When tetragonal FeSiTh (P4/nmm, tetragonal) is calculated with DFT-r2SCAN, the volume of the unit cell (6 atoms) is 115.1 Å³.
We ran DFT-PBEsol on orthorhombic O6Pd2PtTc (Cmmm, orthorhombic) and found that its conventional cell volume (20 atoms) is 221.4 Å³.
When orthorhombic Mg3SeSnTe3 (Pmm2, orthorhombic) is calculated with DFT-PBEsol, the unit cell volume (8 atoms) is 272.9 Å³ and the volume per atom is 34.12 Å³.
We ran DFT-PBEsol on tetragonal Ge9Si2Sn (P-4m2, tetragonal) and found that its unit cell volume is 277.7 Å³ and its number of formula units Z is 1.
We ran r2SCAN+rVV10 on YBiSe3 (R3m) and found that its unit-cell volume (hexagonal axes, Z = 3) is 428.2 Å³ and its volume per atom is 28.55 Å³.
We ran MACE-MPA-0 (machine-learned potential) on monoclinic O7Pt2Sr3 (C2/m, monoclinic) and found that its volume of the conventional unit cell is 337.0 Å³, its number of atoms in the cell is 24 and its volume per atom is 14.04 Å³.
When orthorhombic GaLaO5Sr2 (Fmmm, orthorhombic) is calculated with DFT-r2SCAN, the conventional cell volume is 1056 Å³ and the number of atoms in the cell is 72.
When orthorhombic Nb4Ni (Fmmm, orthorhombic) is calculated with DFT-HSE06, the unit cell volume is 325.5 Å³ and the number of atoms in the cell is 20.
When trigonal Al7C (P3, trigonal) is calculated with DFT-r2SCAN, the unit cell volume (72 atoms) is 1084 Å³.
We ran DFT-r2SCAN on orthorhombic CuMg5Rh6 (Immm, orthorhombic) and found that its unit cell volume is 344.8 Å³ and its number of atoms in the cell is 24.
When tetragonal Co6MoTa (I4mm, tetragonal) is calculated with GAM, the volume of the unit cell is 187.8 Å³ and the number of formula units Z is 2.
When hexagonal BaSn5 (P6/mmm, hexagonal) is calculated with DFT-r2SCAN, the unit-cell volume is 182.3 Å³, the number of atoms in the cell is 6 and the volume per atom is 30.39 Å³.